Calculated properties

Calculations on ZnPt2RhSc4 (R-3m, no. 166) with r2SCAN meta-GGA yield a conventional cell volume (hexagonal axes) of 421.2 Å³ and a number of atoms in the cell of 24.

With BLYP, we obtain for GaAuSTe (Cc, no. 9) a conventional cell volume of 496.4 Å³ and a number of atoms in the cell of 16.

With r2SCAN meta-GGA, we obtain for CuNi14Mg (Amm2, no. 38) a conventional cell volume (32 atoms) of 347.8 Å³.

Calculations on CsAgF4 (P-62m) with r2SCAN meta-GGA yield a conventional cell volume (Z = 3) of 341.8 Å³ and a volume per atom of 18.99 Å³.

With PET-MAD-S 1.6 (machine-learned potential), we obtain for AlBN2 (P3m1, no. 156) a conventional cell volume (Z = 1) of 32.82 Å³.

Calculations on Ca2AgCd (Fm-3m) with HSE12s yield a conventional cell volume (Z = 4) of 446.9 Å³.

Calculations on α-AlH3 with DFT (PBE) yield a conventional cell volume (hexagonal axes, 24 atoms) of 205.2 Å³.

Calculations on MoNi2 (I4/mmm) with DFT (PBEsol) yield a conventional cell volume (6 atoms) of 71.73 Å³.

Calculations on PtMn2S6 (C2/m, no. 12) with r²SCAN+rVV10 yield a conventional cell volume (Z = 2) of 343.8 Å³.

With PET-OMat-S (machine-learned potential), we obtain for KCu2SbSe4 (I-42m) a conventional cell volume of 436.5 Å³ and a number of atoms in the cell of 16.

With DFT (PBE), we obtain for PdFe (Pm-3m) (remark: not the ground state) a conventional cell volume of 28.43 Å³ and a number of atoms in the cell of 2.

Calculations on MgHg2Zn3S6 (Cm) with DFT (PBEsol) yield a conventional cell volume (Z = 2) of 519.6 Å³ and a volume per atom of 21.65 Å³.